Calculated properties

Q: What does r²SCAN give for Ca3C3Se (P1)?
A: The S_vib(50 K) is 12.6 J/(mol K), the S_vib(100 K) is 49.0 J/(mol K), the S_vib(200 K) is 118.3 J/(mol K), the S_vib(298 K) is 170.1 J/(mol K), the S_vib(600 K) is 274.4 J/(mol K) and the S_vib(1000 K) is 357.7 J/(mol K).

Q: What does r²SCAN give for Al5C3N (P6_3/mmc)?
A: The S_vib(50 K) is 1.8 J/(mol K), the S_vib(100 K) is 15.3 J/(mol K), the S_vib(200 K) is 61.2 J/(mol K), the S_vib(298 K) is 110.7 J/(mol K), the S_vib(600 K) is 233.1 J/(mol K) and the S_vib(1000 K) is 338.4 J/(mol K).

Q: What does r2SCAN+rVV10 give for SrBi3 (Pm-3m)?
A: The S_vib(50 K) is 66.0 J/(mol K), the S_vib(100 K) is 124.8 J/(mol K), the S_vib(200 K) is 191.2 J/(mol K), the S_vib(298 K) is 230.4 J/(mol K), the S_vib(600 K) is 299.6 J/(mol K) and the S_vib(1000 K) is 350.8 J/(mol K).

Task: estimate the r²SCAN result for CsReF8 (P4/nmm).
Answer: S_vib(50 K) 76 J/(mol K), S_vib(100 K) 136 J/(mol K), S_vib(200 K) 226 J/(mol K), S_vib(298 K) 298 J/(mol K), S_vib(600 K) 450 J/(mol K) and S_vib(1000 K) 573 J/(mol K)

Q: What does r²SCAN give for Cs2NbF6 (P-3m1)?
A: The S_vib(50 K) is 55.8 J/(mol K), the S_vib(100 K) is 131.4 J/(mol K), the S_vib(200 K) is 241.2 J/(mol K), the S_vib(298 K) is 318.6 J/(mol K), the S_vib(600 K) is 465.3 J/(mol K) and the S_vib(1000 K) is 577.8 J/(mol K).

Q: What does r²SCAN give for CuInHfS4 (Imma)?
A: The S_vib(50 K) is 28.0 J/(mol K), the S_vib(100 K) is 77.7 J/(mol K), the S_vib(200 K) is 163.8 J/(mol K), the S_vib(298 K) is 225.4 J/(mol K), the S_vib(600 K) is 341.6 J/(mol K) and the S_vib(1000 K) is 429.8 J/(mol K).

Q: What does r²SCAN give for CuNb3O8 (P21/c)?
A: The S_vib(50 K) is 16 J/(mol K), the S_vib(100 K) is 60 J/(mol K), the S_vib(200 K) is 157 J/(mol K), the S_vib(298 K) is 240 J/(mol K), the S_vib(600 K) is 420 J/(mol K) and the S_vib(1000 K) is 565 J/(mol K).

Q: What does r²SCAN give for Y2In (P6_3/mmc)?
A: The S_vib(50 K) is 20.4 J/(mol K), the S_vib(100 K) is 54.9 J/(mol K), the S_vib(200 K) is 101.1 J/(mol K), the S_vib(298 K) is 129.9 J/(mol K), the S_vib(600 K) is 181.5 J/(mol K) and the S_vib(1000 K) is 219.6 J/(mol K).

Q: What does r²SCAN give for NaPrO2 (I4_1/amd)?
A: The S_vib(50 K) is 8.4 J/(mol K), the S_vib(100 K) is 28.8 J/(mol K), the S_vib(200 K) is 70.4 J/(mol K), the S_vib(298 K) is 103.2 J/(mol K), the S_vib(600 K) is 167.6 J/(mol K) and the S_vib(1000 K) is 217.2 J/(mol K).

Task: estimate the r²SCAN result for Cu2GeSeS2 (Imm2).
Answer: S_vib(50 K) 24.0 J/(mol K), S_vib(100 K) 69.0 J/(mol K), S_vib(200 K) 144.0 J/(mol K), S_vib(298 K) 196.8 J/(mol K), S_vib(600 K) 296.4 J/(mol K) and S_vib(1000 K) 372.0 J/(mol K)

Experimentally, SrO2 (I4/mmm) has a standard entropy of 59 J/(mol K) (298 K).
Q: What does r²SCAN give for SrO2 (C2/c)?
A: The S_vib(50 K) is 5.4 J/(mol K), the S_vib(100 K) is 20.1 J/(mol K), the S_vib(200 K) is 50.7 J/(mol K), the S_vib(298 K) is 74.1 J/(mol K), the S_vib(600 K) is 121.2 J/(mol K) and the S_vib(1000 K) is 157.8 J/(mol K).

Task: estimate the r²SCAN result for Ca4SiN4 (P2_1/c).
Answer: S_vib(50 K) 7.2 J/(mol K), S_vib(100 K) 35.1 J/(mol K), S_vib(200 K) 106.2 J/(mol K), S_vib(298 K) 168.3 J/(mol K), S_vib(600 K) 303.3 J/(mol K) and S_vib(1000 K) 412.2 J/(mol K)

Q: What does r2SCAN+rVV10 give for AgHgSI (P2_12_12_1)?
A: The S_vib(50 K) is 56.0 J/(mol K), the S_vib(100 K) is 102.8 J/(mol K), the S_vib(200 K) is 161.2 J/(mol K), the S_vib(298 K) is 198.4 J/(mol K), the S_vib(600 K) is 266.4 J/(mol K) and the S_vib(1000 K) is 317.2 J/(mol K).

Task: estimate the r²SCAN result for CaZnOSe (P6_3mc).
Answer: S_vib(50 K) 11.6 J/(mol K), S_vib(100 K) 37.6 J/(mol K), S_vib(200 K) 84.0 J/(mol K), S_vib(298 K) 118.0 J/(mol K), S_vib(600 K) 183.2 J/(mol K) and S_vib(1000 K) 233.2 J/(mol K)

Task: estimate the r²SCAN result for Ba2Nb2O7 (Cmc2_1).
Answer: S_vib(50 K) 26 J/(mol K), S_vib(100 K) 78 J/(mol K), S_vib(200 K) 177 J/(mol K), S_vib(298 K) 257 J/(mol K), S_vib(600 K) 426 J/(mol K) and S_vib(1000 K) 560 J/(mol K)

Task: estimate the r²SCAN result for TlFeS2 (C2/m).
Answer: S_vib(50 K) 41.6 J/(mol K), S_vib(100 K) 77.2 J/(mol K), S_vib(200 K) 128.4 J/(mol K), S_vib(298 K) 163.6 J/(mol K), S_vib(600 K) 230.4 J/(mol K) and S_vib(1000 K) 280.4 J/(mol K)